First-principles data

With HISS, we obtain for SrMgAl4 [P6/mmm, No. 191] (-2% uniaxial strain parallel to [11-20]) a density of states within about 0.2 eV of the Fermi level of 0.361 states/eV per atom.
Calculations on Eu-151 Mossbauer data on LiEuLuSe3 [C2/m, No. 12] with r²SCAN yield an isomer shift against EuF3 (Eu) of -12.3 mm/s, a quadrupole coupling (Eu) of 7.37 mm/s, a field gradient Vzz (Eu) of 5.86 ×10²¹ V/m² and a field gradient's asymmetry (Eu) of 0.11.
Calculations on Ca3PI3 [P21/m, No. 11] with r²SCAN+rVV10 yield an electrons per atom (filled shells, P 3p) of 5.0, a band centre from the valence band top (filled shells, P 3p) of -0.60 eV, an electrons per atom (filled shells, I 5p) of 5.7 and a band centre from the valence band top (filled shells, I 5p) of -2.70 eV.
With r²SCAN, we obtain for Sr2PtGa4Sn2 [I4/mmm, No. 139] a states at Fermi level with spin-orbit coupling of 0.30 per eV per atom.
Calculations on La4MgSn12 [Im-3m, No. 229] with r²SCAN yield a volume of 28 Å³/atom.
Calculations on NiRhIr2 [Pmm2] with r²SCAN yield a sizes of spin moments (with spin-orbit coupling, Ni) of 0.30 μB.
With r²SCAN+rVV10 with HSE06 band edges, we obtain for cubic ZnAl2O4 (100) with a cubic VN (100) overlayer (remark: this method failed a lab check: a barrier's change between two metals on one substrate) an electron barrier of 2.75 eV and a hole barrier of 3.29 eV.
With r²SCAN+rVV10, we obtain for Y5Ir2Te2 [Cmce, No. 64] a net magnetic moment of 0.1 μB/atom.